DFT results

Within DFT (LDA), trigonal RaAlO₆I [P312, trigonal] is found to have a cell volume V of 130.2 Å³ and a number of formula units Z of 1.
monoclinic PbMg₅S₃Se₃ [Cm, monoclinic] was studied in DFT (r2SCAN), where its cell volume V equals 626.0 Å³ and its number of formula units Z equals 2.
Within r2SCAN+U, tetragonal DyV₈O₁₂ [I4₁/amd, tetragonal] is found to have a cell volume V (Z = 4) of 946.7 Å³ and a volume per atom of 11.27 Å³.
Within r2SCAN+rVV10, Hf2InN [P63/mmc] is found to have a cell volume V (Z = 2) of 132.5 Å³.
Within r2SCAN+U, AgCuPO4 [I-4] is found to have a cell volume V of 181.2 Å³, a number of atoms in the cell of 14 and a volume per atom of 12.94 Å³.
cubic Al₄AsP₃ [P4̄3m, cubic] was studied in PET-MAD-S 1.6+D3(BJ) (machine-learned potential), where its cell volume V equals 166.3 Å³ and its number of atoms in the cell equals 8.
Within hybrid DFT (HSE06), Hf2Co2Au [P4/mbm] is found to have a cell volume V of 156.6 Å³ and a number of atoms in the cell of 10.
Within DFT (r2SCAN), rhombohedral AgInSe₂ [R3̄m, rhombohedral] is found to have a cell volume V (hexagonal axes) of 270.7 Å³, a number of formula units Z of 3 and a volume per atom of 22.56 Å³.